## NiSi2 (I4/mcm)
MACE-MPA-0 (machine-learned potential) results
unit-cell volume: 151.7 Å³
number of atoms in the cell: 12

## BaAg4Te3 (Cmcm, No. 63)
r2SCAN+rVV10 results
unit-cell volume (Z = 4): 885.1 Å³

## HfTiSe2Te2 (P3m1)
r2SCAN+rVV10 results
unit-cell volume: 159.3 Å³
number of atoms in the cell: 6

## ZrS2 (P-3m1, No. 164)
PBE+D3(BJ) results
unit-cell volume (3 atoms): 65.37 Å³

## α-AlF3 (R-3c)
GGA-PBE results
unit-cell volume (hexagonal axes): 278.7 Å³
number of atoms in the cell: 24

## PbCdSSe (R3m, No. 160)
rev-vdW-DF2 results
unit-cell volume (hexagonal axes, Z = 3): 296.6 Å³
volume per atom: 24.72 Å³

## Zn2SnSe4 (P-42m)
revTPSS results
unit-cell volume: 174.2 Å³
number of atoms in the cell: 7

## Na2PtI4Br2 (P-1, No. 2)
PET-MAD-S 1.6+D3(BJ) (machine-learned potential) results
unit-cell volume (Z = 1): 287.4 Å³
volume per atom: 31.94 Å³

## Ta3Mn3C (I4_1md, No. 109)
r2SCAN meta-GGA results
unit-cell volume: 782.9 Å³
number of formula units Z: 8
volume per atom: 13.98 Å³

## Zr2S3Se (P3m1, No. 156)
SevenNet-l3i5+D3(BJ) (machine-learned potential) results
unit-cell volume: 137.1 Å³
number of formula units Z: 1
volume per atom: 22.85 Å³

## PtSe2 (P-3m1, No. 164)
HSE06 hybrid DFT results
remark: it relaxed far from the starting structure
unit-cell volume (3 atoms): 77.79 Å³

## Nb3Si4As2 (C222)
PET-OMat-S (machine-learned potential) results
unit-cell volume (18 atoms): 278.5 Å³

## WC-type NbN
DFT-LDA results
unit-cell volume: 20.96 Å³
number of formula units Z: 1

## MgFe2(PO4)2 (C2/c, No. 15)
r2SCAN+U results
unit-cell volume: 1195 Å³
number of formula units Z: 8

## TaIr (I4_1/amd, No. 141)
HSE06 hybrid DFT results
unit-cell volume: 126.5 Å³
number of formula units Z: 4

## TaW4Mo4 (I4/mmm)
EAM (force field) results
unit-cell volume: 288.5 Å³
number of formula units Z: 2

## KThI4 (C2/c, No. 15)
r2SCAN+rVV10 results
unit-cell volume (Z = 4): 954.5 Å³

## Ni2Mo3O8 (P6_3mc, No. 186)
r2SCAN+U results
unit-cell volume: 283.9 Å³
number of formula units Z: 2

## TaWAl6 (P4/mmm, No. 123)
PET-MAD-S 1.6 (machine-learned potential) results
unit-cell volume (Z = 1): 121.6 Å³

## Cs3ClF6 (Immm, No. 71)
r2SCAN meta-GGA results
unit-cell volume (20 atoms): 454.0 Å³

## CuAl3 (P4/mmm, No. 123)
GGA-PBEsol results
unit-cell volume: 58.50 Å³
number of atoms in the cell: 4

## RuPtAl2 (P4/mmm, No. 123)
r2SCAN meta-GGA results
unit-cell volume (4 atoms): 54.42 Å³
volume per atom: 13.60 Å³

## ZrScCo4Al2 (P4/mmm, No. 123)
HSE06 hybrid DFT results
remark: doubtful
unit-cell volume (Z = 2): 238.5 Å³

## Ga3Sn (Cmcm, No. 63)
r2SCAN meta-GGA results
unit-cell volume (Z = 4): 328.2 Å³

## Hf3As4 (I-43d, No. 220)
HSE06 hybrid DFT results
unit-cell volume: 531.3 Å³
number of atoms in the cell: 28
volume per atom: 18.98 Å³

## LuScO2 (R-3m, No. 166)
GGA-PBEsol results
unit-cell volume (hexagonal axes): 187.0 Å³
number of atoms in the cell: 12
volume per atom: 15.59 Å³

## Mg2Ni6Si5 (Pm-3, No. 200)
r2SCAN meta-GGA results
unit-cell volume: 471.5 Å³
number of formula units Z: 3

## Na9NTe3 (Pm-3m, No. 221)
PET-OMat-S (machine-learned potential) results
unit-cell volume (13 atoms): 341.7 Å³

## AgHg2In (P4/mmm, No. 123)
r2SCAN meta-GGA results
unit-cell volume (Z = 1): 90.04 Å³

## Sr2PtGe (R3m, No. 160)
HSE06 hybrid DFT results
unit-cell volume (hexagonal axes): 416.1 Å³
number of atoms in the cell: 12

## YLuNi2In4 (Amm2, No. 38)
r2SCAN meta-GGA results
unit-cell volume (16 atoms): 323.4 Å³

## KTlCu4Nb2S8 (Pm, No. 6)
r2SCAN meta-GGA results
unit-cell volume (16 atoms): 376.2 Å³